DFT results

When LaTiAu2Ga (space group I-4m2) is calculated with DFT (PBEsol), the room-temperature resistivity is 85 μΩ-cm. When CaLaO(BO3) (space group Pnma) is calculated with r2SCAN meta-GGA, the Fröhlich coupling constant α for electrons is 2.88, the e⁻ polaron binding energy is 177 meV, the polaronic electron mass is 1.2 m₀, the dimensionless Fröhlich hole–phonon coupling constant is 5.08, the binding energy E_pol of a hole polaron is 316 meV and the average LO phonon energy is 58 meV. When the nitrogen-vacancy pair (N_{S}–V_{W}) in 2H-WS2 (space group P6_3/mmc) is calculated with HSE06 hybrid DFT, the (0/−1) level relative to the valence band maximum is 0.20 eV, the (0/−1) level's depth below the conduction band minimum is 1.31 eV, the (−1/−2) level relative to the valence band maximum is 0.79 eV and the (−1/−2) level's depth below the conduction band minimum is 0.72 eV. When V12RhGe3 (space group Pmmm) is calculated with r2SCAN meta-GGA, the V_zz(Rh) is -2.08 ×10²¹ V/m² and the rhodium electric field gradient (EFG) asymmetry parameter is 0.30. When Y2ZnTiO6 (space group R3) is calculated with r2SCAN meta-GGA, the Ti–O nearest-neighbor distance is 1.89 angstrom, the Zn–O nearest-neighbor distance is 2.01 angstrom and the Y–O nearest-neighbor distance is 2.21 angstrom. We ran r2SCAN meta-GGA on LiHoO2 (space group P2_1/c) and found that its Fröhlich coupling constant α for electrons is 1.96, its e⁻ polaron binding energy is 143 meV, its polaronic electron mass is 0.68 m₀ and its average LO phonon energy is 71 meV. When rock-salt CsF (space group Fm-3m) is calculated with DFT (PBEsol), the direction-averaged hole mass m_h (harmonic mean) is 1.802 m₀. When nitrogen substituting for sulfur (N_{S}) in ottemannite Sn2S3 (4c site at fractional coordinates (0.02, 0.25, 0.39), growth optimized for forming this defect) is calculated with r2SCAN+rVV10 with HSE06 band edges, the ΔE_f(q = +1) with the Fermi energy at the VBM is 2.56 eV, the ΔE_f(q = 0) with the Fermi energy at the VBM is 2.60 eV and the ΔE_f(q = -1) with the Fermi energy at the VBM is 2.99 eV. We ran r2SCAN meta-GGA on Ba2Mg4InGa3 (space group P-4m2) and found that its V_zz(Ba) is 3.39 ×10²¹ V/m², its barium electric field gradient (EFG) asymmetry parameter is 0.20, its Ba quadrupolar coupling constant C_Q (absolute value) is 19.3 MHz, its maximum barium nuclear quadrupole resonance (NQR) frequency is 9.74 MHz, its V_zz(In) is -13.5 ×10²¹ V/m² and its indium electric field gradient (EFG) asymmetry parameter is 0.00. When a-As39Se31Ge30 is calculated with r2SCAN+rVV10 (remark: a learned potential made the glass; this method failed its lab check; its conductivities tend to be low), the Allen–Feldman κ at 600 K is 0.187 W/mK. We ran MACE-MPA-0+D3(BJ) (machine-learned potential) on AlClI2 (space group P1) and found that its max. Γ phonon freq. (computed cell) is 348.6 cm^-1. When Th3AgC (space group Cmcm) is calculated with r2SCAN meta-GGA, the R at λ = 450 nm is 58 %, the R at λ = 550 nm is 60 %, the R at λ = 633 nm is 65 % and the R at λ = 650 nm is 66 %. We ran r2SCAN meta-GGA on SrNb4O6 (space group P4/mmm) and found that its Eliashberg coupling constant λ is 0.35, its partial λ of the lowest three phonon branches relative to λ_tot is 2 %, its T_c is 0.14 K, its anisotropic T_c is 2.9 K, its T_c^McMillan is 0.16 K and its Tc (Allen-Dynes) is 0.16 K. When MgHgTe2 (space group P-4m2) is calculated with HSE06 + spin-orbit coupling, the intrinsic Seebeck coefficient along the a axis at 600 K is -674 uV/K, the intrinsic Seebeck coefficient along the a axis at 900 K is -438 uV/K, the thermoelectric power of the undoped crystal parallel to the c axis at 600 K is -645 uV/K and the thermoelectric power of the undoped crystal parallel to the c axis at 900 K is -416 uV/K. Experimentally, TaSe2 (P63/mmc) has a band gap of 0 eV (2H, a metal, no gap). We ran HSE06 hybrid DFT on 2H-TaSe2 (space group P63/mmc) and found that its calculated bandgap energy is 0.5 eV. When YNi2Pt3 (space group P6/mmm) is calculated with r2SCAN meta-GGA, the mean Bader charge on yttrium atoms is 1.91 e, the mean Bader charge on nickel atoms is 0.07 e and the mean Bader charge on platinum atoms is -0.69 e. We ran r2SCAN meta-GGA on stannite Cu2ZnSiS4 and found that its min. optical phonon freq. at Γ (imag. as negative) is 84.98 cm^-1, its mean κ_lat (T = 300 K) is 7.657 W/mK, its lattice thermal conductivity perpendicular to the c axis at 300 K is 7.822 W/mK, its c-axis phonon thermal conductivity κ_ph at T = 300 K is 7.325 W/mK and its orientation-averaged phonon thermal conductivity at 300 K for isotopically pure material is 7.735 W/mK. When Cd on BeTe(001) is calculated with r2SCAN meta-GGA, the interface energy per unit area is 0.24 J/m2. We ran r2SCAN meta-GGA on Sc2PdSn (space group P21/m) and found that its bulk modulus is 91 GPa. When Ta5Nb5Si6 (space group Cm) is calculated with r2SCAN meta-GGA, the nearest-neighbour Si–Si distance is 2.55 angstrom, the nearest-neighbour Ta–Ta distance is 2.55 angstrom, the Nb–Si nearest-neighbor distance is 2.64 angstrom and the Ta–Si nearest-neighbor distance is 2.65 angstrom. We ran r2SCAN+U on NaUI4Cl2 (space group C2) and found that its hole effective mass m_h* at 3° to the [101] axis is 1.0 m₀, its hole effective mass m_h* at 2° to the [10−1] axis is 7.5 m₀ and its b-axis hole mass m_h,b is 33 m₀. When Y3ScAl4 (space group P4/mmm) is calculated with r2SCAN meta-GGA, the calculated bandgap energy is 0.0 eV. We ran HSE06 hybrid DFT on KGdTe2 (space group R-3m) (remark: without LO-TO splitting) and found that its maximum zone-center phonon frequency (no LO-TO splitting) is 149 cm^-1. When Bi2CoO6 (space group Pnnm) is calculated with HSE06 hybrid DFT, the calculated bandgap energy is 0.0 eV.